{"formula": "jalpaite Ag₃CuS₂", "xc": "RPBE", "a-axis length [Å]": 9.487, "unit-cell parameter c [Å]": 11.412, "experiment": "a = 8.673, c = 11.756 Å (jalpaite)"}
{"formula": "RbPtO₆I", "sg": "P312", "xc": "DFT-r2SCAN", "a-axis length [Å]": 5.189, "unit-cell parameter c [Å]": 6.408, "density [g/cm3]": 5.595, "mean nearest-neighbor separation [Å]": 2.030, "minimum distance from Rb to its nearest neighbors [Å]": 2.868, "largest Rb–ligand distance in the first coordination shell [Å]": 2.868}
{"formula": "Zn2AlGa3O8", "sg": "R-3m", "xc": "DFT-r2SCAN", "a-axis length [Å]": 5.862, "unit-cell parameter c [Å]": 14.24, "density [g/cm3]": 5.817, "mean nearest-neighbor separation [Å]": 1.947}
{"formula": "In₂Ga₆AsSb₇", "sg": "P1", "xc": "DFT-r2SCAN", "a-axis length [Å]": 4.369, "length of lattice vector b [Å]": 4.370, "unit-cell parameter c [Å]": 28.77}
{"formula": "PbSnSSe", "sg": "R3̄m", "xc": "DFT-r2SCAN", "a-axis length [Å]": 4.240, "unit-cell parameter c [Å]": 41.55, "density [g/cm3]": 6.730, "mean nearest-neighbor separation [Å]": 2.973, "minimum distance from Sn to its nearest neighbors [Å]": 2.928, "largest Sn–ligand distance in the first coordination shell [Å]": 3.004}
{"formula": "Zn5STe4", "sg": "Imm2", "xc": "DFT-r2SCAN", "a-axis length [Å]": 4.228, "length of lattice vector b [Å]": 21.16, "unit-cell parameter c [Å]": 5.939, "density [g/cm3]": 5.433, "mean nearest-neighbor separation [Å]": 2.526}
{"formula": "Ga₇N₃As₃Sb", "sg": "Imm2", "case": "uniaxial strain ε = +2% along [100]", "xc": "DFT-r2SCAN", "a-axis length [Å]": 3.740, "length of lattice vector b [Å]": 3.684, "unit-cell parameter c [Å]": 36.66, "density [g/cm3]": 5.763, "mean nearest-neighbor separation [Å]": 2.223, "minimum distance from As to its nearest neighbors [Å]": 2.381}
{"formula": "MgZn₃Se₃Te", "sg": "P3m1", "case": "(112̄0) plane strained biaxially by +0.5%", "xc": "DFT-HSE06", "a-axis length [Å]": 4.166, "unit-cell parameter c [Å]": 13.67, "density [g/cm3]": 4.747, "mean nearest-neighbor separation [Å]": 2.514, "minimum distance from Se to its nearest neighbors [Å]": 2.476, "largest Se–ligand distance in the first coordination shell [Å]": 2.599}
{"formula": "lithium zinc phosphate", "sg": "Cc", "xc": "revPBE", "a-axis length [Å]": 17.682, "length of lattice vector b [Å]": 10.001, "unit-cell parameter c [Å]": 17.592, "angle β between lattice vectors a and c [deg]": 110.94}